{"formula": "rhombohedral RbTlSrCr2O8", "sg": "R3m, No. 160", "xc": "r2SCAN+rVV10", "formation energy from the elements [eV atom⁻¹]": -2.21}
{"formula": "Ti3TcH4", "sg": "P4/mmm", "xc": "r2SCAN", "phonon-limited resistivity at 300 K along the most conductive direction (r2SCAN) [μΩ cm]": 14.28, "r2SCAN electrical resistivity anisotropy ratio (max/min)": 1.1, "ρph(77 K) from Ziman's formula with r2SCAN [μΩ cm]": 1.27, "temperature coefficient of the phonon-limited resistivity at 300 K in r2SCAN [% per K]": 0.42, "Drude mean free time of electrons at 300 K from the r2SCAN functional [fs]": 29.5, "ħω_p (r²SCAN) [eV]": 3.36}
{"formula": "tetragonal AcNbO4", "sg": "I41/a, No. 88", "xc": "r2SCAN, of the electrons alone, at long wavelengths", "refractive index": 2.005, "birefringence δ": 0.039}
{"formula": "YCuO3", "sg": "P63/mmc", "xc": "r2SCAN", "visible light transmission (VLT) at 200 nm film thickness [%]": 0.0}
{"formula": "tetragonal GaAl2P2Sb", "sg": "I-4m2, No. 119", "xc": "PBEsol", "C33 [GPa]": 110.1, "C44 [GPa]": 47.99, "Hill-averaged Poisson ratio": 0.270, "Vickers hardness (empirical model) [GPa]": 5.928, "aggregate compressional wave velocity VP [km s⁻¹]": 5.807, "isotropic aggregate VS [km s⁻¹]": 3.261}
{"formula": "trigonal LiSrAlF6", "sg": "P-31c, No. 163", "observed": "optical gap 10.4 eV (optical absorption edge)", "xc": "r2SCAN+rVV10", "calculated smallest direct gap [eV]": 8.35}
{"formula": "rhombohedral Ca2ThSb2I2", "sg": "R-3m, No. 166", "xc": "r2SCAN+rVV10", "cell volume per atom [Å3/atom]": 36.1}
{"formula": "NaBi2VO6", "sg": "P21", "xc": "r2SCAN", "volumetric mass density [g cm⁻³]": 6.54, "crystal binding energy relative to isolated atoms [eV atom⁻¹]": 4.66}
{"formula": "cubic Tl4ICl3", "sg": "Im-3m, No. 229", "xc": "r2SCAN+rVV10", "cell volume per atom [Å3/atom]": 30.0}
{"formula": "tetragonal Pd5Cd4Si", "sg": "P4/mmm, No. 123", "case": "wavelength: 633, thickness: 10", "xc": "PBEsol", "metric chroma (C*)": 11, "solar absorption efficiency of a flat surface [%]": 33, "visible light transmission (VLT) at 10 nm film thickness [%]": 40, "width of the energy window where the principal components of Re ε differ in sign [eV]": 0.00, "absolute reflectance anisotropy between polarizations at 633 nm [points]": 15, "average 400–700 nm optical absorption per particle volume for a small spherical nanoparticle in water [μm² per μm³]": 27.1}
{"formula": "β-Cd3TeO6", "case": "temperature: 300", "xc": "Boltzmann equation in PET-MAD, on a structure that the potential relaxed and DFT didn't", "ratio of coherences' conductivity κC to total lattice thermal conductivity at 300 K (Boltzmann equation, machine-learned force field) [%]": 8, "relative contribution of four-phonon processes to the scattering of heat-carrying modes at 300 K, from the Boltzmann transport equation with a machine-learned potential [%]": 12, "MFP below which phonons contribute 50% of κ_lat at 300 K (ML potential, BTE) [nm]": 53.2}
{"formula": "orthorhombic PdSiS", "sg": "Pca21, No. 29", "xc": "r2SCAN", "volumetric mass density [g cm⁻³]": 5.61, "E_compound − E_competing phases [meV atom⁻¹]": 154, "crystal binding energy relative to isolated atoms [eV atom⁻¹]": 4.47}
{"formula": "AlBNP", "sg": "R3m", "case": "+1.5% shear strain between [1-100] and [0001]", "xc": "PET-MAD-S 1.6+D3(BJ) (machine-learned potential)", "E_strained − E_unstrained [meV atom⁻¹]": 0.637, "shear stress component [GPa]": 1.261}
{"formula": "orthorhombic Cr2B3", "sg": "Cmcm, No. 63", "xc": "time-dependent LDA", "main peak position of the TDDFT energy-loss function [eV]": 25.5}
{"formula": "trigonal Ru2IrNi", "sg": "P3m1, No. 156", "xc": "MACE-MPA-0 (machine-learned potential)", "formation energy from the elements [eV atom⁻¹]": 0.05}
{"formula": "trigonal AgScSe2", "sg": "P-3m1, No. 164", "observed": "AgScSe2 (orthorhombic, AgErSe2 type, P212121): density 5.33 g/cm³ (X-ray density)", "xc": "r2SCAN+rVV10", "volumetric mass density [g cm⁻³]": 6.02, "E_compound − E_competing phases [meV atom⁻¹]": -4, "crystal binding energy relative to isolated atoms [eV atom⁻¹]": 4.48}